| Crystal | Space group | System | Theory | κ$_L$ (avg., isotopically pure, 300 K, r2SCAN-BTE) [W/mK] | 4-phonon to total scattering rate ratio for heat-carrying modes (phonon BTE, r2SCAN, 300 K) [%] | Λ at κ$_{cum}$/κ$_L$ = 0.5 (r2SCAN phonon BTE, 300 K) [nm] |
|---|---|---|---|---|---|---|
| Mg3In2Se6 | R-3m | temperature: 300 | r2SCAN+rVV10 | 3.31 | 13.0 | 29.0 |